monoclinic yttrium manganese selenide Y4MnSe7 [Cm] was studied in r2SCAN+rVV10, where its elastic constant (C46) equals 0.1 GPa. Ga$_{2}$Co$_{3}$CrV$_{2}$ [#224] was studied in r2SCAN meta-GGA, where its elastic constant (C11) equals 287 GPa, its elastic constant (C12) equals 146 GPa and its elastic constant (C44) equals 146 GPa.